MnPt5P (P4/mmm) was studied in DFT-r2SCAN, where its Fermi-level DOS including spin-orbit effects equals 0.43 per eV per atom and its E_coh with spin-orbit coupling equals 5.13 eV/atom.
Within DFT-r2SCAN, La2Pt4GaSi3 (P-4m2) is found to have a Fermi-level DOS including spin-orbit effects of 0.47 per eV per atom.